Compound  Symmetry  Case  Theory  Result
rhombohedral KNaGa<sub>2</sub>Br<sub>8</sub> (potassium sodium gallium bromide)  R-3, no. 148  -  r2SCAN+rVV10 shifted to the HSE06 gap  lowest photon energy with direct absorption coefficient α<sub>dir</sub> ≥ 1 μm⁻¹ 4.78 eV; computed onset energy in excess of the band gap E<sub>g</sub> 0.02 eV; lowest photon energy with direct absorption coefficient α<sub>dir</sub> ≥ 10 μm⁻¹ 5.25 eV; α<sub>direct</sub> at λ = 589 nm 0.00 per μm; ideal solar conversion efficiency of a 0.5 micron thick PV cell without phonon-assisted absorption 0.0 %
Sc2ZrTiP4  P2/m  -  DFT (r2SCAN)  stiffness coefficient c<sub>11</sub> 218 GPa; stiffness coefficient c<sub>12</sub> 60.1 GPa; stiffness coefficient c<sub>13</sub> 82.0 GPa; stiffness coefficient c<sub>22</sub> 220 GPa; stiffness coefficient c<sub>23</sub> 82.5 GPa; stiffness coefficient c<sub>33</sub> 198 GPa
cubic CaIn<sub>2</sub>O<sub>4</sub> (calcium indium oxide)  Fd-3m, no. 227  (100) facet, terminated by a half layer of Ca over 2 O  DFT (r2SCAN)  specific surface energy 1.1 J m⁻²
orthorhombic Ba<sub>5</sub>AlRh<sub>2</sub>O<sub>11</sub> (barium aluminum rhodium oxide)  Pnma, no. 62  -  DFT (r2SCAN)  EFG V<sub>zz</sub> (Al) -1.81 ×10²¹ V/m²; η of the EFG at Al 0.64; absolute value of the nuclear quadrupole coupling constant of aluminum 6.41 MHz; frequency of the uppermost Al NQR line 1.80 MHz